* Cd2Al2Se5 in P-3m1: r²SCAN (remark: doubtful: it includes the strain energy of another functional's geometry) formation energy from the elements -0.8 eV/atom
* Ba2Sn2Bi in Cmmm: r2SCAN+rVV10 C44 9.9 GPa, C55 29.5 GPa, C66 9.1 GPa
* Sr2Mn2OTe2F2 in I4/mmm, -0.5% uniaxial strain along [110]: CHGNet 0.3.0 (machine-learned potential) min. optical phonon freq. at Γ (imag. as negative) 16.68 cm^-1
* YAlF6 in Fm-3m, No. 225, (001) biaxial strain, ε = +1.5%: DFT-LDA calculated min. direct gap 7.132 eV
* SrSbAs (100) surface in P21/m, No. 11, Sr termination above Sb: r2SCAN+rVV10 direction-averaged surface stress (tensile positive) -0.1 N/m
* La3BiNTe in P21/m: r2SCAN+rVV10 formation energy from the elements -1.5 eV/atom
* MnFeIr2 in P4/mmm, No. 123: r²SCAN magnetic moment 0.2 μ_B/atom
* Sr4MgO5 in I4/mmm, No. 139: GGA-PBEsol min. optical phonon freq. at Γ (imag. as negative) -220.3 cm^-1, average high-frequency dielectric constant 3.887, isotropically averaged refractive index n(λ → ∞) 1.972, birefringence (n_e − n_o) -0.002